Simulation summary

* Sr2Pt4P3 (I-4m2): DFT (r2SCAN) Re(ε) at 633 nm 2.3, imaginary permittivity ε″ at 633 nm 13
* Ti4Nb5Re (P4/m): anisotropic Eliashberg theory in r2SCAN anisotropic Migdal–Eliashberg critical temperature Tc calculated with r²SCAN 11.6 K
* BaCa2V2O8 (R-3): DFT (r2SCAN) C15 -4.3 GPa
* Na4AgAt5 (R-3m): r2SCAN+rVV10 dNN(Ag–At) 3.15 Å, dNN(Na–At) 3.27 Å